According to r2SCAN meta-GGA, O7Sm2Zr2 (space group Fd-3m) has an energy spacing of the two uppermost valence bands of 0.00 eV.
According to r2SCAN+rVV10, C9H14N2O7 (space group P21) has an energy spacing of the two uppermost valence bands of 0.00 eV.
According to r2SCAN+rVV10, C14H18Br2N2S2 (space group P-1) has an energy spacing of the two uppermost valence bands of 0.99 eV.
According to r2SCAN meta-GGA, GeRhTe (space group P21) has an energy spacing of the two uppermost valence bands of 0.32 eV.
According to r2SCAN meta-GGA, AlVO4 (space group Pnc2) has an energy spacing of the two uppermost valence bands of 0.04 eV.
According to r2SCAN+rVV10, C11H9N5O (space group P21) has an energy spacing of the two uppermost valence bands of 0.00 eV.
At the r2SCAN meta-GGA level, YBO3 (space group Pnma) shows an energy spacing of the two uppermost valence bands of 0.26 eV.
According to r2SCAN meta-GGA, Na2NbSe3 (space group P-1) has an energy spacing of the two uppermost valence bands of 0.36 eV.
At the r2SCAN+rVV10 level, F5V (space group P21) shows an energy spacing of the two uppermost valence bands of 0.00 eV.